DFT results

Tl2CrPaS4 [P2/m] by DFT-r2SCAN => formation energy per atom -1.10 eV atom⁻¹
Fe₂Pd₂Al [R-3m] by DFT-r2SCAN => lowest optical-branch frequency at the BZ center (negative for an imaginary mode) 144.4 1/cm
GeSbTe₃ [R-3] by rVV10 (remark: doubtful: differences from other cells or methods may come from unequal k-meshes, smearings or other settings) => lowest optical-branch frequency at the BZ center (negative for an imaginary mode) 33.69 1/cm
CuFeAlSe₄ [P4₁22] by DFT-r2SCAN => maximum spin moment within an atomic sphere 2.41 μB, avg. spin splitting (VBM − 1 eV to VBM) 0.025 eV, avg. spin splitting (CBM to CBM + 1 eV) 0.023 eV, maximum current spin polarization 23 %, energy difference E_non-AM − E_AM between the most stable non-altermagnetic and altermagnetic orders 4.6 meV per magnetic atom
BaPdCdGa [R3m], +2% uniaxial strain parallel to [0001] by r2SCAN+SOC => V/N 26.7 Å³/atom
SrLaAsTe [R3m], conduction electrons by HSE06 + SOC => absolute Seebeck coefficient S(T = 900 K) at doping level N = 1e+18 cm⁻³ -624 μV K⁻¹, absolute Seebeck coefficient S(T = 900 K) at doping level N = 1e+19 cm⁻³ -431 μV K⁻¹, absolute Seebeck coefficient S(T = 900 K) at doping level N = 1e+20 cm⁻³ -238 μV K⁻¹, absolute Seebeck coefficient S(T = 900 K) at doping level N = 1e+21 cm⁻³ -83 μV K⁻¹
Y₂Ru₁₂Si₇ [P-6] by DFT-r2SCAN => DOS(E_F) 0.90 per eV per atom
Li5Ni5Co2O12 [C2] by r2SCAN+U => μ_0M 0.52 T
AcTeF [P-6m2] by r2SCAN+rVV10 => actinium electric field gradient (V_zz) 20.5 ×10²¹ V/m², EFG asymmetry (Ac) 0.00, tellurium electric field gradient (V_zz) 7.94 ×10²¹ V/m², EFG asymmetry (Te) 0.00, fluorine electric field gradient (V_zz) -4.55 ×10²¹ V/m², EFG asymmetry (F) 0.00
film of Ti₂AlC (0001) on cubic CdSe (110) by r2SCAN+rVV10 (remark: this method failed a lab check: work of separation) => separation work 2.68 J m-2
CrHP₂O₇·7H₂O [P-1] by r2SCAN+U+rVV10 => mean Bader effective charge Q_B of Cr 1.99 e, mean Bader effective charge Q_B of H 0.65 e, mean Bader effective charge Q_B of P 3.87 e, mean Bader effective charge Q_B of O -1.39 e
BaZnO₂ [Cmcm], neutral Ba monovacancy, 32-atom host supercell, chemical potentials taken from the elemental phases by DFT-HSE06 (remark: doubtful: it includes the strain energy of another functional's geometry) => E_f 8.45 eV
VHfMoC3 [P-3m1] by DFT (LDA) => density of states N(E) averaged over approximately E_F ± 0.4 eV 0.441 states/eV per atom
Nb₃Te₄ [P6₃/m] by r2SCAN+rVV10 (remark: without LO-TO splitting) => ω_max(Γ) 246 1/cm
Cu₂HgSiTeS₃ [Cm] by strained cells' stresses (r2SCAN) => longitudinal elastic modulus (AMSET input) 104 GPa
La₂Cu₄ZnGe₃ [P-4m2] by DFT-r2SCAN => L* value 74, CIE 1976 a* coordinate 2, CIELAB b* 0.00, chroma C* 2
Sr₂SSe [R-3m] by DD-r2SCANH => calculated band gap 3.84 eV
Mg₄PtSn [C2/c] by DFT-r2SCAN => C44 19.9 GPa, C55 19.0 GPa, C66 8.8 GPa, C15 9.0 GPa, C25 -10.5 GPa, C35 -25.1 GPa
Hg2GeSiAs4 [I-4] by r2SCAN+rVV10 => V/N 24.4 Å³/atom
InSnTe₃ [C2/m] by r2SCAN+rVV10 => mean Bader effective charge Q_B of In 0.83 e, mean Bader effective charge Q_B of Sn 0.77 e, mean Bader effective charge Q_B of Te -0.53 e
Y2Zr4Zn3N3 [C2/c] by DFT-r2SCAN => nitrogen 2p occupation number per atom 4.1, centre of gravity of the occupied N 2p states with respect to the Fermi energy -4.65 eV
chalcopyrite CdSnSb₂, under biaxial strain of +2.4% in the (100) plane by DFT-r2SCAN => strain energy per atom 6.579 meV per atom, avg. in-plane stress (+ = tension) 1.235 GPa
CsK₂SbS₄ [I-42m] by DFT-HSE06 => calculated minimum direct band gap 3.57 eV, calculated fundamental gap including spin–orbit effects 3.56 eV, calculated minimum direct band gap with spin-orbit coupling 3.56 eV
HoNbO4 [C2/c] by DFT-r2SCAN => Ho phonon band center 136 1/cm, Nb phonon band center 266 1/cm, O phonon band center 447 1/cm